Computed values

We ran PBEsol on Ta2HfMoP4 [P3m1] and found that its volume of the conventional unit cell (Z = 1) is 124.7 Å³.
When guanajuatite (bismuth selenide) is calculated with PET-OMAD-S+D3(BJ) (machine-learned potential), the volume of the conventional unit cell is 516.0 Å³, the number of atoms in the cell is 20 and the volume per atom is 25.80 Å³.
We ran r2SCAN on Gd3Bi5O12 [I-43m, #217] and found that its volume of the conventional unit cell is 1359 Å³, its number of atoms in the cell is 80 and its volume per atom is 16.99 Å³.
When CaGa2 [P63/mmc, #194] is calculated with r2SCAN, the volume of the conventional unit cell (Z = 2) is 125.9 Å³.
When NiPt3Si4 [Pmn21, #31] is calculated with r2SCAN, the volume of the conventional unit cell is 229.9 Å³ and the number of atoms in the cell is 16.
We ran r2SCAN on Zr2PtAl3 [R-3m, #166] and found that its volume of the conventional unit cell (hexagonal axes, 18 atoms) is 310.1 Å³ and its volume per atom is 17.23 Å³.
We ran r2SCAN on Ta5Ru6Sn [P2/m] and found that its volume of the conventional unit cell (12 atoms) is 189.4 Å³ and its volume per atom is 15.78 Å³.
When AlB2-type hafnium diboride is calculated with PET-OMAD-S (machine-learned potential), the volume of the conventional unit cell is 29.27 Å³ and the number of atoms in the cell is 3.
When PbBi2S4 [R-3m, #166] is calculated with PBEsol, the volume of the conventional unit cell (hexagonal axes) is 550.4 Å³ and the number of atoms in the cell is 21.
When Ta6W5Ru [Immm, #71] is calculated with r2SCAN+rVV10, the volume of the conventional unit cell (24 atoms) is 395.3 Å³ and the volume per atom is 16.47 Å³.
We ran r2SCAN on Ni4Ir2GaSi [P-4m2, #115] and found that its volume of the conventional unit cell is 96.32 Å³ and its number of formula units Z is 1.
We ran r2SCAN on NiCuIn4 [P4/mmm, #123] and found that its volume of the conventional unit cell (6 atoms) is 120.4 Å³.
When Li4Ir3Au9 [I4/mmm, #139] is calculated with r2SCAN, the volume of the conventional unit cell is 505.3 Å³ and the number of atoms in the cell is 32.
When Ca2Ag2InV3O12 [Cc, #9] is calculated with r2SCAN, the volume of the conventional unit cell (Z = 4) is 1110 Å³.
When LiInO2 (lithium indium oxide) [Cmmm, #65] is calculated with PBEsol, the volume of the conventional unit cell (Z = 4) is 215.2 Å³.
When RePN4 [R-3m, #166] is calculated with r2SCAN+rVV10, the volume of the conventional unit cell (hexagonal axes, 36 atoms) is 605.2 Å³.
When LuSbAs [C2, #5] is calculated with PBEsol, the volume of the conventional unit cell is 552.3 Å³ and the number of formula units Z is 8.
When HfZrN2 [P-6m2, #187] is calculated with PBEsol, the volume of the conventional unit cell (4 atoms) is 46.32 Å³.
We ran r2SCAN+rVV10 on LaIr3Ge2 [P6/mmm, #191] and found that its volume of the conventional unit cell is 105.2 Å³ and its number of atoms in the cell is 6.
We ran r2SCAN on YPd5Ga [P4/mmm, #123] and found that its volume of the conventional unit cell (7 atoms) is 118.0 Å³.
When PdNi5Te3Se5 [Cm, #8] is calculated with PBEsol, the volume of the conventional unit cell is 532.0 Å³ and the number of atoms in the cell is 28.
When NbMn2 [Fd-3m, #227] is calculated with r2SCAN+rVV10, the volume of the conventional unit cell is 336.2 Å³ and the number of formula units Z is 8.
We ran r2SCAN on W4Mo3Sb4S14 [P-3, #147] and found that its volume of the conventional unit cell (Z = 2) is 1162 Å³ and its volume per atom is 23.25 Å³.
When La4Ga2N [I4/mmm, #139] is calculated with PBEsol, the volume of the conventional unit cell (14 atoms) is 376.0 Å³.